- NbAu2 (P6/mmm), substitutional indium impurity at the gold site, 1 in 18: HSE06 hybrid DFT DOS near EF (about ±0.4 eV) 0.363 states/eV per atom
- Co2HfSi2 (I4/mmm): r2SCAN+rVV10 DOS near EF (about ±0.4 eV) 0.467 states/eV per atom
- BaPt3 (C2/m): HSE06 hybrid DFT DOS near EF (about ±0.4 eV) 0.425 states/eV per atom
- YB2C (Pbam): DFT (PBEsol) DOS near EF (about ±0.4 eV) 0.207 states/eV per atom
- titanium aluminide (Cmcm): DFT-LDA DOS near EF (about ±0.4 eV) 0.876 states/eV per atom, ω_max(Γ) of the simulation cell 435.1 cm-1
- Zr2PdAu3 (P4mm), neutral zirconium on the gold site (next to 5 Au and 5 Zr), 24-atom cell: HSE06 hybrid DFT DOS near EF (about ±0.4 eV) 0.494 states/eV per atom
- InGa2Te4 (I-4), neutral tellurium monovacancy, 35-atom cell: HSE12s DOS near EF (about ±0.4 eV) 0.206 states/eV per atom
- Ru6Al5Pb (Cmmm): mBEEF DOS near EF (about ±0.4 eV) 0.709 states/eV per atom